C15 HfV₂ by LAK → elastic constant C33 192 GPa, elastic constant C44 48.4 GPa, elastic constant C66 70.1 GPa [expt.: C44 = 17 GPa (Laves C15, 200 K)]
Ti4Al3 in P6/mmm by PBEsol → elastic constant C33 235.8 GPa, elastic constant C44 90.39 GPa, Poisson's ratio (Hill average) 0.185, longitudinal speed of sound in a polycrystal 7.885 km/s, transverse speed of sound in a polycrystal 4.903 km/s, elastic Debye temperature 639.9 K
Lu₃C₂ in No. 164, at the lattice parameters of Sc₃C₂ by r2SCAN → elastic constant C33 156.3 GPa, elastic constant C44 20.69 GPa, Poisson's ratio (Hill average) 0.316, longitudinal speed of sound in a polycrystal 3.937 km/s, transverse speed of sound in a polycrystal 2.043 km/s, elastic Debye temperature 266.6 K
GaAl₃BAs₅ in No. 160 by PBEsol → elastic constant C33 167.8 GPa, elastic constant C44 38.57 GPa, Poisson's ratio (Hill average) 0.265, Vickers hardness (empirical estimate) 6.506 GPa, longitudinal speed of sound in a polycrystal 5.634 km/s, transverse speed of sound in a polycrystal 3.185 km/s
TaW2N3 in R32, on the lattice of TaV2N3 by r2SCAN → elastic constant C33 1118 GPa, elastic constant C44 265.7 GPa, Poisson's ratio (Hill average) 0.298, longitudinal speed of sound in a polycrystal 7.435 km/s, transverse speed of sound in a polycrystal 3.989 km/s, elastic Debye temperature 629.8 K
Th3P4-type La₃S₄ by optB86b-vdW → elastic constant C33 131 GPa, elastic constant C44 34.1 GPa, elastic constant C66 34.1 GPa
Li2InBS4 in I-4 by PBEsol → elastic constant C33 69.07 GPa, elastic constant C44 35.38 GPa, Poisson's ratio (Hill average) 0.303, longitudinal speed of sound in a polycrystal 5.237 km/s, transverse speed of sound in a polycrystal 2.784 km/s, elastic Debye temperature 350.4 K
AlTi4N3 in P63/mmc by PBE → elastic constant C33 363 GPa, elastic constant C44 157 GPa, elastic constant C66 152 GPa
SrAg₂Al₃ in No. 191 by r2SCAN → elastic constant C33 160.5 GPa, elastic constant C44 53.82 GPa, Poisson's ratio (Hill average) 0.229, longitudinal speed of sound in a polycrystal 5.204 km/s, transverse speed of sound in a polycrystal 3.086 km/s, elastic Debye temperature 373.9 K
α-CsCl in Pm-3m by MS2 → elastic constant C33 36.1 GPa, elastic constant C44 8.0 GPa, elastic constant C66 8.0 GPa [expt.: C44 = 8 GPa (CsCl structure, single crystal, 298 K, adiabatic, ultrasonic)]
W₂Al in No. 140 by r2SCAN → elastic constant C33 419.0 GPa, elastic constant C44 127.3 GPa, Poisson's ratio (Hill average) 0.292, longitudinal speed of sound in a polycrystal 5.331 km/s, transverse speed of sound in a polycrystal 2.889 km/s, elastic Debye temperature 386.9 K
HfAgSi₂ in No. 129 by PBEsol → elastic constant C33 185.5 GPa, elastic constant C44 83.92 GPa, Poisson's ratio (Hill average) 0.262, longitudinal speed of sound in a polycrystal 5.218 km/s, transverse speed of sound in a polycrystal 2.962 km/s, elastic Debye temperature 387.2 K
Pd₇Cu₂ in No. 162 by HSE06 → elastic constant C33 255.2 GPa, elastic constant C44 39.32 GPa, Poisson's ratio (Hill average) 0.395
La₂AuCuGe₂ in No. 156 by PBEsol → elastic constant C33 84.47 GPa, elastic constant C44 48.95 GPa, Poisson's ratio (Hill average) 0.284, longitudinal speed of sound in a polycrystal 4.072 km/s, transverse speed of sound in a polycrystal 2.235 km/s, elastic Debye temperature 264.2 K
C54 titanium disilicide by vdW-DF3-opt2 → elastic constant C33 402 GPa, elastic constant C44 72.5 GPa, elastic constant C66 116 GPa
rocksalt lanthanum monosulfide in No. 225 by revPBE → elastic constant C33 178 GPa, elastic constant C44 23.0 GPa, elastic constant C66 23.0 GPa
Ta₂Ga in No. 194 by PBEsol → elastic constant C33 403.1 GPa, elastic constant C44 43.77 GPa, Poisson's ratio (Hill average) 0.374, longitudinal speed of sound in a polycrystal 4.282 km/s, transverse speed of sound in a polycrystal 1.923 km/s, elastic Debye temperature 253.9 K
La2Ag6AlGa3 in P-6m2 by r2SCAN → elastic constant C33 134.8 GPa, elastic constant C44 38.25 GPa, Poisson's ratio (Hill average) 0.357, longitudinal speed of sound in a polycrystal 3.903 km/s, transverse speed of sound in a polycrystal 1.840 km/s, elastic Debye temperature 225.8 K
CsKOsO₄ in No. 82 by HSE06 → elastic constant C33 19.40 GPa, elastic constant C44 2.72 GPa, Poisson's ratio (Hill average) 0.370, longitudinal speed of sound in a polycrystal 2.314 km/s, transverse speed of sound in a polycrystal 1.050 km/s, elastic Debye temperature 118.3 K
palladium (Pd) in No. 225 by rVV10 → elastic constant C33 188 GPa, elastic constant C44 69.8 GPa, elastic constant C66 69.8 GPa [expt.: C44 = 71.73 GPa (cubic, single crystal, 300 K)]